Computed values

Compound & Space group & Functional & Result \\
\hline
Y2CSe & No. 166 & r2SCAN meta-GGA & enthalpy of formation -1.41 eV atom⁻¹ \\
LaNiZnN & P4/nmm & r2SCAN meta-GGA & spectral reflectance R(λ) at 450 nm 44 %; spectral reflectance R(λ) at 550 nm 51 %; spectral reflectance R(λ) at 633 nm 51 %; spectral reflectance R(λ) at 650 nm 51 % \\